Simulation summary

According to HSE, LaErCl6 (P-3) (remark: 4f levels left out) has a computed band-gap energy of 5.54 eV.
At the r²SCAN level, Zr2CCl2 (P-3m1) shows a density of 4.63 g/cm³, an E_hull (compound itself excluded from the hull) of -116 meV atom⁻¹, a cohesive energy Ec of 6.06 eV/atom and a density of states at the Fermi level of 0.28 per eV per atom.